Calculated properties

## CsRb2UF6 (R3, rhombohedral)
r²SCAN+U results
5f orbital population per U atom (occupied states): 3.2
occupied U 5f band center relative to the valence band maximum: -0.09 eV
2p orbital population per F atom (occupied states): 5.6
occupied F 2p band center relative to the valence band maximum: -6.37 eV

## CeI3Br (Cmcm)
r²SCAN+rVV10 results
5d orbital population per Ce atom (occupied states): 2.1
4f orbital population per Ce atom (occupied states): 1.1
occupied Ce 4f band center relative to the valence band maximum: -0.83 eV
5p orbital population per I atom (occupied states): 5.1
occupied I 5p band center relative to the valence band maximum: -1.41 eV
4p orbital population per Br atom (occupied states): 5.2

## Cd4MnTe5 (I-4, tetragonal)
r²SCAN+rVV10 results
5p orbital population per Te atom (occupied states): 5.1
occupied Te 5p band center relative to the valence band maximum: -2.03 eV

## ReGa5 (Cmce)
r2SCAN results
5d orbital population per Re atom (occupied states): 6.3
centre of gravity of the occupied Re 5d states with respect to the Fermi energy: -3.05 eV
4s orbital population per Ga atom (occupied states): 1.1
centre of gravity of the occupied Ga 4s states with respect to the Fermi energy: -6.63 eV
4p orbital population per Ga atom (occupied states): 1.9
centre of gravity of the occupied Ga 4p states with respect to the Fermi energy: -4.13 eV

## CoPtF6 (R-3, rhombohedral)
r²SCAN+U results
3d orbital population per Co atom (occupied states): 7.1
occupied Co 3d band center relative to the valence band maximum: -2.19 eV
5d orbital population per Pt atom (occupied states): 7.4
occupied Pt 5d band center relative to the valence band maximum: -3.46 eV
2p orbital population per F atom (occupied states): 5.6
occupied F 2p band center relative to the valence band maximum: -4.04 eV

## HgV2Te4 (C2/m)
r²SCAN+rVV10 results
5d orbital population per Hg atom (occupied states): 10
centre of gravity of the occupied Hg 5d states with respect to the Fermi energy: -6.73 eV
3d orbital population per V atom (occupied states): 3.9
centre of gravity of the occupied V 3d states with respect to the Fermi energy: -1.46 eV
5s orbital population per Te atom (occupied states): 1.9
centre of gravity of the occupied Te 5s states with respect to the Fermi energy: -11.16 eV

## LiBa5Nb4O15 (R-3m, rhombohedral)
r2SCAN results
5p orbital population per Ba atom (occupied states): 5.9
centre of gravity of the occupied Ba 5p states with respect to the Fermi energy: -13.44 eV
4d orbital population per Nb atom (occupied states): 2.6
centre of gravity of the occupied Nb 4d states with respect to the Fermi energy: -6.13 eV
2p orbital population per O atom (occupied states): 5.0
centre of gravity of the occupied O 2p states with respect to the Fermi energy: -4.94 eV

## YMgAu4 (C2/m, monoclinic)
r2SCAN results
4d orbital population per Y atom (occupied states): 2.3
centre of gravity of the occupied Y 4d states with respect to the Fermi energy: -2.96 eV
5d orbital population per Au atom (occupied states): 9.7
centre of gravity of the occupied Au 5d states with respect to the Fermi energy: -4.66 eV

## PbEuBr4 (R-3m, rhombohedral)
r²SCAN+rVV10 results
4p orbital population per Br atom (occupied states): 5.4
centre of gravity of the occupied Br 4p states with respect to the Fermi energy: -4.61 eV

## Ag4ZnGa (Pmm2, orthorhombic)
r2SCAN results
4p orbital population per Ga atom (occupied states): 2.6
centre of gravity of the occupied Ga 4p states with respect to the Fermi energy: -3.51 eV

## V3Ru3Pt2 (Pmmm, orthorhombic)
r2SCAN results
3d orbital population per V atom (occupied states): 3.8
centre of gravity of the occupied V 3d states with respect to the Fermi energy: -2.20 eV
4d orbital population per Ru atom (occupied states): 7.3
centre of gravity of the occupied Ru 4d states with respect to the Fermi energy: -2.89 eV
5d orbital population per Pt atom (occupied states): 8.8
centre of gravity of the occupied Pt 5d states with respect to the Fermi energy: -4.40 eV

## La2Ni3AuSb4 (P-4m2)
r2SCAN results
5d orbital population per Au atom (occupied states): 9.6
centre of gravity of the occupied Au 5d states with respect to the Fermi energy: -5.59 eV
5s orbital population per Sb atom (occupied states): 1.6
centre of gravity of the occupied Sb 5s states with respect to the Fermi energy: -10.13 eV
5p orbital population per Sb atom (occupied states): 3.6
centre of gravity of the occupied Sb 5p states with respect to the Fermi energy: -3.84 eV

## Cu2PdSnSe4 (I-42m)
r2SCAN results
5p orbital population per Sn atom (occupied states): 2.0
4p orbital population per Se atom (occupied states): 4.6
centre of gravity of the occupied Se 4p states with respect to the Fermi energy: -3.75 eV

## Sr2ZnIn (P4/mmm, tetragonal)
r2SCAN results
3d orbital population per Zn atom (occupied states): 10
centre of gravity of the occupied Zn 3d states with respect to the Fermi energy: -7.11 eV
5s orbital population per In atom (occupied states): 1.7
centre of gravity of the occupied In 5s states with respect to the Fermi energy: -5.07 eV
5p orbital population per In atom (occupied states): 2.9
centre of gravity of the occupied In 5p states with respect to the Fermi energy: -1.08 eV

## LaScF6 (Fm-3m, cubic)
r2SCAN results
2p orbital population per F atom (occupied states): 5.6
occupied F 2p band center relative to the valence band maximum: -0.90 eV

## TaCoRhCu (Pmmm, orthorhombic)
r2SCAN results
5d orbital population per Ta atom (occupied states): 3.9
centre of gravity of the occupied Ta 5d states with respect to the Fermi energy: -3.79 eV
3d orbital population per Co atom (occupied states): 8.0
centre of gravity of the occupied Co 3d states with respect to the Fermi energy: -1.93 eV
4d orbital population per Rh atom (occupied states): 8.3
centre of gravity of the occupied Rh 4d states with respect to the Fermi energy: -3.66 eV

## K3Bi (P63cm)
r²SCAN+rVV10 results
3p orbital population per K atom (occupied states): 6.0
occupied K 3p band center relative to the valence band maximum: -14.80 eV
6s orbital population per Bi atom (occupied states): 1.8
occupied Bi 6s band center relative to the valence band maximum: -8.94 eV
6p orbital population per Bi atom (occupied states): 4.7
occupied Bi 6p band center relative to the valence band maximum: -0.32 eV

## SrY3Zn4 (P4/mmm, tetragonal)
r2SCAN results
4d orbital population per Y atom (occupied states): 2.6
centre of gravity of the occupied Y 4d states with respect to the Fermi energy: -1.68 eV
3d orbital population per Zn atom (occupied states): 10
centre of gravity of the occupied Zn 3d states with respect to the Fermi energy: -7.21 eV

## Sn2WF8 (C2/m, monoclinic)
r²SCAN+U+rVV10 results
5s orbital population per Sn atom (occupied states): 1.7
occupied Sn 5s band center relative to the valence band maximum: -3.69 eV
5p orbital population per Sn atom (occupied states): 0.8
occupied Sn 5p band center relative to the valence band maximum: -4.35 eV
5d orbital population per W atom (occupied states): 3.3
occupied W 5d band center relative to the valence band maximum: -3.97 eV

## CoCrCl6 (C2, monoclinic)
r²SCAN+U+rVV10 results
3d orbital population per Co atom (occupied states): 7.4
occupied Co 3d band center relative to the valence band maximum: -2.55 eV
3d orbital population per Cr atom (occupied states): 4.5
occupied Cr 3d band center relative to the valence band maximum: -2.16 eV
3p orbital population per Cl atom (occupied states): 5.4
occupied Cl 3p band center relative to the valence band maximum: -2.31 eV

## Sr2CaBiN (P4/mmm, tetragonal)
r²SCAN+rVV10 results
6s orbital population per Bi atom (occupied states): 1.8
occupied Bi 6s band center relative to the valence band maximum: -10.35 eV
6p orbital population per Bi atom (occupied states): 4.9
occupied Bi 6p band center relative to the valence band maximum: -1.85 eV
2p orbital population per N atom (occupied states): 4.9
occupied N 2p band center relative to the valence band maximum: -1.39 eV

## Fe4Co (I4/m, tetragonal)
r2SCAN results
3d orbital population per Fe atom (occupied states): 6.8
centre of gravity of the occupied Fe 3d states with respect to the Fermi energy: -2.50 eV
3d orbital population per Co atom (occupied states): 7.8
centre of gravity of the occupied Co 3d states with respect to the Fermi energy: -2.59 eV

## MgPd14Pt (P4/mmm, tetragonal)
r2SCAN results
4d orbital population per Pd atom (occupied states): 9.3
centre of gravity of the occupied Pd 4d states with respect to the Fermi energy: -2.57 eV
5d orbital population per Pt atom (occupied states): 8.9
centre of gravity of the occupied Pt 5d states with respect to the Fermi energy: -3.04 eV

## CaCuSeF (P4/nmm, tetragonal)
r2SCAN results
3d orbital population per Cu atom (occupied states): 9.8
occupied Cu 3d band center relative to the valence band maximum: -2.07 eV
4p orbital population per Se atom (occupied states): 5.2
occupied Se 4p band center relative to the valence band maximum: -3.59 eV
2p orbital population per F atom (occupied states): 5.8
occupied F 2p band center relative to the valence band maximum: -6.50 eV